Calculated properties

rhombohedral YAu2Sb (space group R3m)
functional: r2SCAN
resistivity times mean free path along worst axis: 55.0 ×10⁻¹⁶ Ω m²

orthorhombic Ba4PtTi2O10 (space group Cmce), substitutional fluorine on the oxygen site (F_O), Wyckoff site 8f, x = 0, y = 0.23, z = 0.35, optimal growth conditions for forming this defect
functional: r²SCAN with HSE06 band edges
formation energy with Fermi level in mid gap: 0.95 eV

rhombohedral CdZn3Se2Te2 (space group R3m), uniaxial [11-20] strain of +2.25%
functional: HSE06
calculated band gap: 0.8 eV

triclinic Na4Cu2MnTiO8 (space group P-1)
functional: r²SCAN+U
density: 4.49 g/cm³

geikielite (MgTiO3) (space group R-3)
functional: r2SCAN
electronic permittivity by r2SCAN: 4.36

Mg8Ni2In3 (space group Cmmm)
functional: r2SCAN
wavelength (dip in reflectance): 670 nm
reflectance (dip in reflectance): 69 %

tetragonal LaVO4(100) slab
functional: the study of adsorption in HSE06+D4 (starting from r²SCAN's structures)
adsorption energy of H by HSE06+D4: -0.19 eV

orthorhombic ScFeAl4 (space group Pmma)
functional: r2SCAN
resistivity times mean free path along worst axis: 35.8 ×10⁻¹⁶ Ω m²

cubic TiTe3O8 (space group Ia-3)
functional: r2SCAN
nearest neighbours (Te–O): 1.88 Å
nearest neighbours (Ti–O): 1.96 Å

monoclinic BiMnCl6 (space group C2)
functional: r²SCAN+U+rVV10
site moments (Mn): 3.76 μB

trigonal RuCoAg2Al6 (space group P3m1)
functional: PBEsol
elastic constant C33: 250.5 GPa
elastic constant C44: 65.35 GPa
Poisson's ratio (Hill average): 0.274
longitudinal speed of sound in a polycrystal: 6.198 km/s
transverse speed of sound in a polycrystal: 3.460 km/s
elastic Debye temperature: 458.1 K

cubic Ti3ZnC (space group Pm-3m)
functional: r2SCAN
formation energy: -0.6 eV per atom